Computed values

At the r2SCAN level, In2NaRbTe4 (space group I422, tetragonal) shows a volume of 35 Å3/atom.